| formula | symmetry | system | functional | remark | result | measured |
|---|---|---|---|---|---|---|
| cubic Ta₆AlSn | Pm-3 | - | r²SCAN | - | E above hull 61 meV atom⁻¹; cohesive energy (E_coh) 6.93 eV/atom; density of states at the Fermi energy 1.44 per eV per atom; bare electronic specific heat coefficient γ 27.04 mJ/(mol K²); calculated density 14.21 g/cm³; SOC-corrected formation energy -0.114 eV/atom | - |
| hexagonal FePtSi | P6₃/mmc | - | PBEsol+DMFT | - | electronic specific heat coefficient 69.18 mJ/(mol K²) | - |
| monoclinic Ca₄Ta₂O₉ | P2₁/c | - | r²SCAN | - | Cv (T = 50 K) 44 J/(mol K); Cv (T = 100 K) 126 J/(mol K); Cv (T = 200 K) 238 J/(mol K); Cv (T = 298 K) 294 J/(mol K); Cv (T = 600 K) 350 J/(mol K); Cv (T = 1000 K) 364 J/(mol K) | - |
| MgRhIrIn | F-43m | - | r²SCAN | - | E above hull 21 meV atom⁻¹; cohesive energy (E_coh) 4.64 eV/atom; density of states at the Fermi energy 0.29 per eV per atom; bare electronic specific heat coefficient γ 2.72 mJ/(mol K²); calculated density 11.51 g/cm³; SOC-corrected formation energy -0.454 eV/atom | - |
| tetragonal La₄YBi₅ | I4/m | - | r2SCAN+rVV10 | - | E above hull 11 meV atom⁻¹; cohesive energy (E_coh) 4.66 eV/atom; density of states at the Fermi energy 0.09 per eV per atom; bare electronic specific heat coefficient γ 2.1 mJ/(mol K²); calculated density 7.94 g/cm³; SOC-corrected formation energy -1.251 eV/atom | - |
| orthorhombic MgNi₂O₄ | Cmcm | - | r2SCAN+U | - | E above hull 83 meV atom⁻¹; density of states at the Fermi energy 0.19 per eV per atom; bare electronic specific heat coefficient γ 3.08 mJ/(mol K²); calculated density 5.47 g/cm³ | - |
| orthorhombic Ag₂SnGeS₄ | Pmn2₁ | - | r²SCAN | - | lattice vibrational entropy at 50 K 58.4 J/(mol K); lattice vibrational entropy at 100 K 128.8 J/(mol K); lattice vibrational entropy at 200 K 232.8 J/(mol K); lattice vibrational entropy at 298 K 304.0 J/(mol K); lattice vibrational entropy at 600 K 438.4 J/(mol K); lattice vibrational entropy at 1000 K 539.2 J/(mol K) | - |
| orthorhombic Ni₃Pt | Pnma | - | r²SCAN | - | E above hull 32 meV atom⁻¹; cohesive energy (E_coh) 4.97 eV/atom; density of states at the Fermi energy 0.73 per eV per atom; bare electronic specific heat coefficient γ 6.88 mJ/(mol K²); calculated density 12.81 g/cm³; SOC-corrected formation energy -0.056 eV/atom | - |
| Mo4Al | I4/m | - | r²SCAN | - | E above hull 83 meV atom⁻¹; cohesive energy (E_coh) 5.34 eV/atom; density of states at the Fermi energy 0.54 per eV per atom; bare electronic specific heat coefficient γ 6.35 mJ/(mol K²); calculated density 8.85 g/cm³ | - |
| cubic Nb₃V | Fm-3m | - | r²SCAN | - | E above hull 57 meV atom⁻¹; cohesive energy (E_coh) 5.96 eV/atom; density of states at the Fermi energy 0.90 per eV per atom; bare electronic specific heat coefficient γ 8.48 mJ/(mol K²); calculated density 7.95 g/cm³ | Nb0.75V0.25 (alloy, Im-3m): Sommerfeld coefficient = 7.65 mJ/(mol K²) |
| Hf3Co6AlIn2 | Immm | - | PBEsol+DMFT | - | electronic specific heat coefficient 82.19 mJ/(mol K²) | - |
| CrPd8 | I4/mmm | (100) surface, 4.1 Å film | PBEsol+DMFT | not the ground state | electronic specific heat coefficient 101.88 mJ/(mol K²) | - |